Simulation summary

ordered In₁.₅Ga₀.₅O₃ in R3 (temperature: 900, bands: hse06, carriers: electrons, doping: 19) was studied in strained cells' levels (r²SCAN, without spin-orbit coupling), where its electrons' deformation potential equals 6.7 eV.